Simulation summary

| Formula | Space group | Functional | Flat-lens zone efficiency η under 633 nm illumination [%] |
|---|---|---|---|
| YBi7Au8O24 | Pm, No. 6 | Meep, on r2SCAN with the gap of HSE06 | 67 |